First-principles data

Formula	Space group	observed	Functional	Result
BiTaO4	P-4m2	BiTaO4 (phase not stated): band gap = 2.6 eV	PBE0@PBE	calculated band gap 3.28 eV
SeF4	#19	-	r2SCAN+rVV10 shifted to the HSE06 gap	refractive index for 589 nm light polarised parallel to the a-axis 1.54; index of refraction along b at a wavelength of 589 nm 1.63; RI at 589 nm (along c) 1.64
ScAlTeO6	#163	-	r2SCAN	Sc c-axis RMS displacement at 298 K 0.060 Å; 298 K rms displacement ⟨u_⊥c²⟩^(1/2) of scandium atoms 0.065 Å; Al c-axis RMS displacement at 298 K 0.069 Å; 298 K rms displacement ⟨u_⊥c²⟩^(1/2) of aluminum atoms 0.056 Å; Te c-axis RMS displacement at 298 K 0.055 Å; 298 K rms displacement ⟨u_⊥c²⟩^(1/2) of tellurium atoms 0.047 Å
BiVO4	#14	-	r2SCAN	rigidity modulus 20 GPa; tensile modulus 49 GPa